Simulation summary

r²SCAN predicts that Y2WCrC3 [Cm] has a normalized volume derivative of the magnetic moment, (V/M)(dM/dV) of 8.99 and a bulk modulus (K) of 149 GPa.